Simulation summary

compound & space group & method & result \\
\hline
ThIrBi & F-43m & PBEsol & volume of the unit cell (Z = 4) 310.3 Å³ \\
FrRbV2F6 & Fm-3m & r2SCAN+U & unit cell volume 621.6 Å³; number of atoms in the cell 40 \\
SiSe & Pnma & optB86b-vdW & unit cell volume (8 atoms) 172.2 Å³ \\
VPt2Ni2 & C2/m & PBEsol & volume of the conventional unit cell 127.0 Å³; number of atoms in the cell 10; volume per atom 12.70 Å³ \\